- ScMnGa₅ in P4/mmm, No. 123: r2SCAN ρ_calc 6.34 g/cc, E_coh 3.42 eV/atom, DOS at the Fermi level 0.35 per eV per atom
- K2NiF4-type Sr₂TiO₄: r2SCAN ρ_calc 5.01 g/cc, energy relative to the most stable decomposition products -11 meV per atom [measured: density = 4.7 g/cm³]
- ScIr5Zn4 in C2/m: r2SCAN ρ_calc 14.96 g/cc, E_coh 4.95 eV/atom, DOS at the Fermi level 0.39 per eV per atom
- Na2PbF6 in P42/mnm: r²SCAN+rVV10 ρ_calc 4.65 g/cc, energy relative to the most stable decomposition products -37 meV per atom, E_coh 3.77 eV/atom
- EuHgSn in P6₃mc, No. 186: r²SCAN+rVV10 ρ_calc 9.68 g/cc, energy relative to the most stable decomposition products -55 meV per atom, E_coh 2.89 eV/atom, DOS at the Fermi level 0.14 per eV per atom
- Ti₆Ru₅Cu₄ in I4/mmm, No. 139: r2SCAN ρ_calc 8.40 g/cc, energy relative to the most stable decomposition products 30 meV per atom, E_coh 5.57 eV/atom, DOS at the Fermi level 0.36 per eV per atom
- HgF₂ in P6̄2m, No. 189: r²SCAN+D4 ρ_calc 10.39 g/cc, energy relative to the most stable decomposition products 11 meV per atom
- YCo₂B₂ in I4/mmm, No. 139: PBE ρ_calc 6.40 g/cc, energy relative to the most stable decomposition products -61 meV per atom, E_coh 5.92 eV/atom, DOS at the Fermi level 0.32 per eV per atom
- B2 YRh: r²SCAN+rVV10 ρ_calc 8.09 g/cc, energy relative to the most stable decomposition products -87 meV per atom, E_coh 5.95 eV/atom, DOS at the Fermi level 0.43 per eV per atom
- RbBaLaTi₃O₉ in Cm, No. 8: r2SCAN ρ_calc 5.71 g/cc, energy relative to the most stable decomposition products 16 meV per atom, E_coh 6.42 eV/atom
- FePdCl6 in C2: r²SCAN+U ρ_calc 3.14 g/cc
- HfCo₂Be₃ in P6/mmm, No. 191: PBE ρ_calc 8.10 g/cc, energy relative to the most stable decomposition products -10 meV per atom, E_coh 4.94 eV/atom, DOS at the Fermi level 0.91 per eV per atom
- Cu2MgThSe4 in P-3m1: r2SCAN ρ_calc 6.23 g/cc, energy relative to the most stable decomposition products 176 meV per atom, E_coh 4.22 eV/atom, DOS at the Fermi level 0.15 per eV per atom
- V₅O₆ in P1̄, No. 2: r²SCAN+U ρ_calc 5.14 g/cc
- ZnNH in P4/nmm: rev-vdW-DF2 ρ_calc 4.28 g/cc
- In3Si2H2S3 in P21/m: r²SCAN+rVV10 ρ_calc 3.67 g/cc, energy relative to the most stable decomposition products 40 meV per atom, E_coh 3.53 eV/atom
- CaNiGe in Pnma, No. 62: r2SCAN ρ_calc 5.33 g/cc, energy relative to the most stable decomposition products 47 meV per atom, E_coh 4.08 eV/atom, DOS at the Fermi level 0.63 per eV per atom
- BaPdGe in P213: r2SCAN ρ_calc 6.67 g/cc, energy relative to the most stable decomposition products -102 meV per atom, E_coh 4.16 eV/atom, DOS at the Fermi level 0.22 per eV per atom
- Mo2PdAl2B2 in Cmmm: PBEsol ρ_calc 7.51 g/cc, DOS at the Fermi level 0.31 per eV per atom
- NCl₅ in R3m, No. 160: rev-vdW-DF2 ρ_calc 2.20 g/cc, energy relative to the most stable decomposition products 319 meV per atom
- TiSb₂ in I4/mcm, No. 140: r2SCAN ρ_calc 7.44 g/cc, E_coh 3.68 eV/atom, DOS at the Fermi level 0.18 per eV per atom
- CIPS (CuInP2S6) in Cc: r²SCAN+rVV10 ρ_calc 3.41 g/cc, energy relative to the most stable decomposition products 1 meV per atom, E_coh 3.68 eV/atom
- Hf2Rh2SiTe in P-4m2: r2SCAN ρ_calc 10.31 g/cc, E_coh 6.02 eV/atom
- Sr3Co(CN)3 in P63/m: r2SCAN ρ_calc 3.78 g/cc, energy relative to the most stable decomposition products -100 meV per atom, E_coh 5.47 eV/atom
- W2NiB2 in P4/mbm: r2SCAN ρ_calc 14.43 g/cc, energy relative to the most stable decomposition products 91 meV per atom, E_coh 6.96 eV/atom, DOS at the Fermi level 0.35 per eV per atom
- BaH(BH₄) in P6₃mc, No. 186: r2SCAN ρ_calc 3.35 g/cc, energy relative to the most stable decomposition products -16 meV per atom, E_coh 3.36 eV/atom
- Pt₂CuSi in Fm3̄m, No. 225: r2SCAN ρ_calc 14.83 g/cc, energy relative to the most stable decomposition products 210 meV per atom, E_coh 5.35 eV/atom, DOS at the Fermi level 0.41 per eV per atom
- MgHSCl in P63mc: r²SCAN+rVV10 ρ_calc 2.08 g/cc, E_coh 3.43 eV/atom
- Cs₂Mg₃Se₄ in Ibam, No. 72, treated as non-magnetic: PBE ρ_calc 3.71 g/cc, E_coh 3.13 eV/atom
- Al₂VO₄ in Imma, No. 74: r²SCAN+U ρ_calc 4.17 g/cc
- TlHg₃O₂F₃ in C2, No. 5: r²SCAN+rVV10 ρ_calc 10.06 g/cc, E_coh 2.61 eV/atom
- NaCuSe in P4/nmm, No. 129: PBE ρ_calc 4.74 g/cc, E_coh 3.00 eV/atom, DOS at the Fermi level 0.00 per eV per atom